Computed values

## Pt$_{2}$HgS$_{3}$ (platinum mercury sulfide) (space group P-3m1, #164)
MACE-MPA-0 (machine-learned potential) results
volume of the conventional unit cell: 244.2 Å³
number of formula units Z: 2

## CaYB$_{4}$ (calcium yttrium boride) (space group P6/mmm, #191)
HSEsol+SOC results
cell volume (Z = 1): 71.72 Å³